Zr₃CN₂ (No. 164)
functional: r2SCAN
ε_1 at 633 nm: -5.3
imaginary permittivity ε″ at 633 nm: 2.0

RhBi2 (C2/m)
functional: r2SCAN+rVV10
ε_1 at 633 nm: 0.15
imaginary permittivity ε″ at 633 nm: 27

NbRuPd (No. 63)
functional: r2SCAN
ε_1 at 633 nm: 13
imaginary permittivity ε″ at 633 nm: 39

Sr₂MgPt₄Sn₃ (No. 115)
functional: r2SCAN
ε_1 at 633 nm: -5.5
imaginary permittivity ε″ at 633 nm: 9.0

Mg₈PtAg₂ (No. 12)
functional: r2SCAN
ε_1 at 633 nm: -17
imaginary permittivity ε″ at 633 nm: 22

HfBe (No. 63)
functional: r2SCAN
ε_1 at 633 nm: -4.4
imaginary permittivity ε″ at 633 nm: 14

MgAu₄Zn₂ (No. 139)
functional: r2SCAN
ε_1 at 633 nm: -23
imaginary permittivity ε″ at 633 nm: 17

Ca₃Au₇Si₂ (No. 10)
functional: r2SCAN
ε_1 at 633 nm: -4.9
imaginary permittivity ε″ at 633 nm: 18

TiNiBi (No. 51)
functional: r2SCAN+rVV10
ε_1 at 633 nm: 1.9
imaginary permittivity ε″ at 633 nm: 20

ZrCu₄Ag (No. 216)
functional: r2SCAN
ε_1 at 633 nm: -3.2
imaginary permittivity ε″ at 633 nm: 24

Y₂Zn₂Te (No. 187)
functional: r2SCAN
ε_1 at 633 nm: 0.90
imaginary permittivity ε″ at 633 nm: 6.3

YCuAg₂ (No. 63)
functional: r2SCAN
ε_1 at 633 nm: -6.3
imaginary permittivity ε″ at 633 nm: 12

Sc₂TiMnSi₂ (No. 115)
functional: r2SCAN
ε_1 at 633 nm: 3.3
imaginary permittivity ε″ at 633 nm: 18

SrMnCoP₂ (No. 119)
functional: r2SCAN
ε_1 at 633 nm: 3.8
imaginary permittivity ε″ at 633 nm: 11

MnZn₂Al (No. 123)
functional: r2SCAN
ε_1 at 633 nm: -3.6
imaginary permittivity ε″ at 633 nm: 19

Y10Sn4C3 (I4/mmm)
functional: r2SCAN
ε_1 at 633 nm: 6.9
imaginary permittivity ε″ at 633 nm: 16

BaRhP (No. 198)
functional: r2SCAN
ε_1 at 633 nm: 9.3
imaginary permittivity ε″ at 633 nm: 18

Mg6Ag5Zn (P2/m)
functional: r2SCAN
ε_1 at 633 nm: -24
imaginary permittivity ε″ at 633 nm: 23

Sc₃AuAl₃Sn₂ (No. 189)
functional: r2SCAN
ε_1 at 633 nm: 0.93
imaginary permittivity ε″ at 633 nm: 22

Ca₃PtGa₃Sn₂ (No. 189)
functional: r2SCAN
ε_1 at 633 nm: -0.38
imaginary permittivity ε″ at 633 nm: 24

Ba₂Ag₃Au (No. 69)
functional: r2SCAN
ε_1 at 633 nm: -6.8
imaginary permittivity ε″ at 633 nm: 12

Sc₂Pt₂In (No. 127)
functional: r2SCAN
ε_1 at 633 nm: -7.9
imaginary permittivity ε″ at 633 nm: 15

ScTiZn2 (P4/mmm)
functional: r2SCAN
ε_1 at 633 nm: 5.6
imaginary permittivity ε″ at 633 nm: 20

ZrNbBi (No. 139)
functional: r2SCAN
ε_1 at 633 nm: 1.6
imaginary permittivity ε″ at 633 nm: 21